Computed values

Compound & Space group & Theory & Result \\
\hline
S2 Sb2 Te1 & R3m, No. 160 & vdW-DF3-opt2 & unit cell volume (hexagonal axes) 399.7 Å³; number of formula units Z 3 \\
Li$_{8}$Sr$_{2}$Cu$_{3}$N$_{5}$ (lithium strontium copper nitride) & Cmmm, No. 65 & r²SCAN & cell volume (Z = 2) 470.9 Å³; volume per atom 13.08 Å³ \\
Y3LuCo4C4 & I-42m & MACE-MPA-0 (machine-learned potential) & unit cell volume 358.7 Å³; number of formula units Z 2 \\
zincblende HgSe & - & r²SCAN & unit-cell volume (8 atoms) 237.0 Å³ \\
S1 Se1 Sn2 & Fd$\bar{3}$m, No. 227 & PBE & volume of the unit cell 1685 Å³; number of formula units Z 16 \\
CaCdSe$_{2}$ (calcium cadmium selenide) & P2/m, No. 10 & r²SCAN & cell volume V 219.0 Å³; number of formula units Z 2 \\
hcp Mg & P63/mmc & r²SCAN & cell volume 45.26 Å³; number of atoms in the cell 2 \\
KMgBi intermetallic & P4/nmm, No. 129 & BLYP & volume of the unit cell 216.3 Å³; number of atoms in the cell 6 \\
Ni$_{2}$Ga intermetallic & P6$_{3}$/mmc, No. 194 & PBE & unit cell volume 71.64 Å³; number of atoms in the cell 6 \\
Fe$_{8}$CoNi$_{3}$ intermetallic & C2/m, No. 12 & HSE06 & cell volume 292.4 Å³; number of formula units Z 2; volume per atom 12.18 Å³ \\
O6 Se2 Sn1 & P2$_{1}$/c, No. 14 & PET-OMat-S (machine-learned potential) & conventional cell volume 316.3 Å³; number of formula units Z 2 \\
ordered HgSe$_{0.25}$S$_{0.25}$Te$_{0.5}$ & C2, No. 5 & Stillinger-Weber (force field) & cell volume 478.9 Å³; number of atoms in the cell 16; volume per atom 29.93 Å³ \\
ordered PbHf$_{0.5}$Ti$_{0.5}$O$_{3}$ & Imm2, No. 44 & PBEsol & unit cell volume (20 atoms) 280.4 Å³ \\
delafossite LaCuO$_{2}$ & - & vdW-DF & cell volume V (hexagonal axes) 231.3 Å³; number of atoms in the cell 12 \\
zincblende GaP & - & rSCAN & unit-cell volume (Z = 4) 164.3 Å³; volume per atom 20.54 Å³ \\
Fe1 Mg1 Mo3 O14 V1 & P2$_{1}$, No. 4 & r²SCAN+U & unit cell volume 589.6 Å³; number of formula units Z 2 \\
Ba6PbSn2 & P-62m & r²SCAN+rVV10 & unit cell volume (9 atoms) 393.1 Å³ \\
MgCuAl intermetallic & Cmcm, No. 63 & r²SCAN & unit cell volume 372.7 Å³; number of atoms in the cell 24 \\
Zr$_{3}$Ni$_{2}$PdAl$_{3}$ intermetallic & P$\bar{6}$2m, No. 189 & r²SCAN & cell volume V (9 atoms) 148.5 Å³ \\
YAlO3 & P63cm & MACE-MPA-0 (machine-learned potential) & volume of the unit cell 360.2 Å³; number of formula units Z 6 \\
P2 Se6 Sm1 Tl1 & P2$_{1}$, No. 4 & r²SCAN+rVV10 & conventional cell volume 524.8 Å³; number of atoms in the cell 20 \\
Bi1 Ge2 Sb1 Te5 & R3m, No. 160 & rVV10 & cell volume V (hexagonal axes) 888.7 Å³; number of atoms in the cell 27 \\
TlGa$_{4}$AlSb$_{6}$ (thallium gallium aluminum antimonide) & P3m1, No. 156 & PET-OMAD-S (machine-learned potential) & volume of the unit cell (Z = 1) 358.6 Å³; volume per atom 29.89 Å³ \\
La$_{4}$BiTe$_{3}$ (lanthanum bismuth telluride) & Cmmm, No. 65 & r²SCAN & cell volume 558.7 Å³; number of atoms in the cell 16 \\